tetragonal LaIr2B2N in I4/mmm
functional: DFT-PBEsol
volume of the conventional unit cell (Z = 2): 150.9 Å³
volume per atom: 12.57 Å³

orthorhombic Sc6GaAl in Amm2
functional: DFT-r2SCAN
unit-cell volume: 342.5 Å³
number of formula units Z: 2
volume per atom: 21.41 Å³